Calculated properties

La2S2HF [Pmmn] / PET-MAD-S 1.6+D3(BJ) (machine-learned potential) / total energy with respect to the P-6m2-ordered phase: -3.236 meV/atom